Computed values

With PET-OMat-S (machine-learned potential), we obtain for triclinic Ga4Se3Te3 in P1 a cell volume V of 300.2 Å³ and a number of formula units Z of 1. Calculations on M-carbon (C) in C2/m with DFT-PBEsol yield a cell volume V (16 atoms) of 94.06 Å³ and a volume per atom of 5.878 Å³. With DFT-PBEsol, we obtain for hexagonal AuPbPr in P63mc a cell volume V of 151.6 Å³, a number of formula units Z of 2 and a volume per atom of 25.26 Å³. With DFT-HSE06, we obtain for tetragonal BeHgTe4Zn2 in P-4m2 a cell volume V of 229.7 Å³, a number of formula units Z of 1 and a volume per atom of 28.71 Å³. With DFT-PBEsol, we obtain for tetragonal Ba4InZn in P4/mmm a cell volume V of 254.8 Å³ and a number of formula units Z of 1. With DFT-r2SCAN, we obtain for Mg2ZnCdS4 in Cm a cell volume V of 359.4 Å³ and a number of atoms in the cell of 16. With SevenNet-0+D3(BJ) (machine-learned potential), we obtain for cubic Li2PtH6 (lithium hexahydridoplatinate(IV)) in Fm-3m a cell volume V of 278.3 Å³ and a number of formula units Z of 4. With SevenNet-l3i5 (machine-learned potential), we obtain for monoclinic Al7Ni5Pt2 in P2/m a cell volume V (Z = 1) of 180.0 Å³. Calculations on rhombohedral C2F2Lu3Tb in R3m with DFT-r2SCAN yield a cell volume V (hexagonal axes, Z = 3) of 404.2 Å³. Calculations on cubic aluminum phosphide with PBEsol+D3 yield a cell volume V (Z = 4) of 161.9 Å³. Calculations on monoclinic Al5Rh2Ru3 in P2/m with AM05 yield a cell volume V (Z = 1) of 131.0 Å³ and a volume per atom of 13.10 Å³. Calculations on triclinic ordered In2Te1.5S1.5 in P1 with SevenNet-0+D3(BJ) (machine-learned potential) yield a cell volume V of 295.5 Å³ and a number of atoms in the cell of 10. With DFT-PBE, we obtain for tetragonal LaNb8Zr in P4/nmm a cell volume V of 405.2 Å³ and a number of formula units Z of 2. Calculations on In5PAs4 in R3m with PET-OMat-S (machine-learned potential) yield a cell volume V (hexagonal axes) of 870.3 Å³ and a number of formula units Z of 3. Calculations on tetragonal BrFFeI in P42mc with r2SCAN+rVV10 yield a cell volume V (Z = 2) of 195.7 Å³. With rev-vdW-DF2, we obtain for tetragonal BaP2Pd2 in P4/mmm a cell volume V (5 atoms) of 104.1 Å³. With DFT-PBE, we obtain for trigonal As2CuLaZn in P3m1 a cell volume V of 107.5 Å³ and a number of atoms in the cell of 5. With DFT-r2SCAN, we obtain for trigonal CuLaP2Zn in P3m1 a cell volume V (5 atoms) of 96.70 Å³. With DFT-HSE06, we obtain for triclinic AgAl3Te5 in P1 a cell volume V of 282.9 Å³ and a number of formula units Z of 1. With DFT-r2SCAN, we obtain for monoclinic B3O6Sb in C2 a cell volume V of 221.0 Å³, a number of atoms in the cell of 20 and a volume per atom of 11.05 Å³. Calculations on hexagonal MoSe2 (molybdenum diselenide) in P-6m2 with vdW-DF3-opt2 yield a cell volume V (Z = 1) of 66.88 Å³. Calculations on hexagonal Ba2CuSe3 in P-6 with DFT-PBE yield a cell volume V (6 atoms) of 242.4 Å³ and a volume per atom of 40.40 Å³. With optB88-vdW, we obtain for trigonal AlAs2Ga3P2 in P3m1 a cell volume V of 177.1 Å³ and a number of formula units Z of 1. Calculations on monoclinic Be2SiO4 (beryllium silicate) in P21/m with DFT-r2SCAN yield a cell volume V of 129.2 Å³, a number of formula units Z of 2 and a volume per atom of 9.230 Å³. With DFT-r2SCAN, we obtain for hexagonal CaSnZn in P63mc a cell volume V of 141.5 Å³, a number of formula units Z of 2 and a volume per atom of 23.59 Å³. Calculations on tetragonal Cs2CuSb2Y in P-4m2 with DFT-r2SCAN yield a cell volume V (Z = 1) of 220.1 Å³. Calculations on triclinic Ag2CdSSe3Sn in P1 with r2SCAN+rVV10 yield a cell volume V (8 atoms) of 210.5 Å³. With DFT-PBE, we obtain for tetragonal CHf2N in P4/mmm a cell volume V (Z = 1) of 48.38 Å³. With PET-OMat-S (machine-learned potential), we obtain for Pr2Ag2ZnHgGa4 in C222 a cell volume V of 421.1 Å³ and a number of formula units Z of 2. With DFT-PBEsol, we obtain for monoclinic Cr2P2O7 (chromium(II) diphosphate) in P21/c a cell volume V (Z = 2) of 253.7 Å³. Calculations on rhombohedral Br12Cs4Zr3 in R-3m with r2SCAN+rVV10 yield a cell volume V (hexagonal axes, 57 atoms) of 1920 Å³ and a volume per atom of 33.68 Å³. Calculations on monoclinic Ag2FrRbSeTe in C2/m with PET-MAD-S 1.6+D3(BJ) (machine-learned potential) yield a cell volume V of 801.8 Å³ and a number of atoms in the cell of 24.